K₃NaIn₂Al₂ (P4̄m2, tetragonal) | DFT-PBEsol | unit cell volume 216.9 Å³ | number of formula units Z 1 | volume per atom 27.11 Å³
PbSiCSn (P3m1, trigonal) | DFT (LDA) | unit cell volume 158.3 Å³ | number of formula units Z 2
InMoO3 (R-3) | DFT-HSE06 | unit cell volume (hexagonal axes, Z = 6) 367.5 Å³
NbWTe4 (Cm) | r²SCAN+rVV10 | unit cell volume (12 atoms) 316.3 Å³ | volume per atom 26.35 Å³
BaPbTi₂O₆ (Amm2, orthorhombic) | DFT-PBEsol | unit cell volume (Z = 2) 250.1 Å³
Ga₂Al₃P₃As₂ (R3m, rhombohedral) | PET-OMat-S (machine-learned potential) | unit cell volume (hexagonal axes) 658.2 Å³ | number of formula units Z 3
Nd₂Co₁₇B₃ (R3̄m, rhombohedral) | DFT-PBE | unit cell volume (hexagonal axes, 66 atoms) 803.2 Å³ | volume per atom 12.17 Å³
CdGeO₃ (R3̄c, rhombohedral) | DFT (LDA) | unit cell volume (hexagonal axes) 306.2 Å³ | number of atoms in the cell 30 | volume per atom 10.21 Å³
Ru2PdNiSiGe3 (Cm) | DFT-r2SCAN | unit cell volume (32 atoms) 462.2 Å³
Ca₇N₁₀ (C2/m, monoclinic) | DFT-r2SCAN | unit cell volume 478.7 Å³ | number of atoms in the cell 34
ScAsSe3 (P21/m) | PET-OMAD-S (machine-learned potential) | unit cell volume (10 atoms) 237.4 Å³ | volume per atom 23.74 Å³
Rb₂AuBi (Cmcm, orthorhombic) | DFT-PBEsol | unit cell volume (Z = 4) 611.4 Å³ | volume per atom 38.21 Å³
ZnIBr (I2₁2₁2₁, orthorhombic) | r²SCAN+rVV10 | unit cell volume (12 atoms) 393.5 Å³
Ag₂In (P6₃/mmc, hexagonal) | WC | unit cell volume (6 atoms) 111.4 Å³
Hg₂OCl (P1̄, triclinic) | r²SCAN+D4 | unit cell volume (8 atoms) 190.4 Å³
Cs₂LiVO₄ (Pmn2₁, orthorhombic) | r²SCAN+rVV10 | unit cell volume (Z = 2) 287.8 Å³ | volume per atom 17.99 Å³